Computed values

formula, space group, theory, result
tetragonal Y2NiPdC, "P4/mmm, tetragonal", r²SCAN, L* 74; CIELAB a* 4; yellowness (b*) 2; C* 4
orthorhombic Ca2MgPd2, "Immm, orthorhombic", r²SCAN, shear modulus 25.8 GPa; Young modulus 67.5 GPa; Poisson ratio 0.31; volumetric mass density 4.65 g/cc; bulk modulus 57.9 GPa; elastic anisotropy (universal index) 0.25